First-principles data

Task: estimate the PBEsol+DMFT at 600 K result for La2N3NaNi2 in I4/mmm (double counting: following, kelvin: 600).
Answer: share of the density of states projected onto magnetic ions at the poorer gap edge in dynamical mean-field theory (0 if there is no gap or a wide band sets it) 0.0 %

Task: estimate the PBEsol+DMFT at 600 K with a fixed double counting result for Co3Ni2Th in P6/mmm (double counting: fixed, kelvin: 600).
Answer: share of the density of states projected onto magnetic ions at the poorer gap edge in dynamical mean-field theory (0 if there is no gap or a wide band sets it) 0.0 %

Task: estimate the PBEsol+DMFT at 600 K with a fixed double counting result for Fe6NRh2 in I4/mmm (double counting: fixed, kelvin: 600).
Answer: share of the density of states projected onto magnetic ions at the poorer gap edge in dynamical mean-field theory (0 if there is no gap or a wide band sets it) 0.0 % and mean long-time local moment on iron in dynamical mean-field theory 2.3 μ_B

Task: estimate the PBEsol+DMFT at 600 K result for rhombohedral perovskite CuLaO3 (double counting: following, kelvin: 600).
Answer: share of the density of states projected onto magnetic ions at the poorer gap edge in dynamical mean-field theory (0 if there is no gap or a wide band sets it) 0.0 %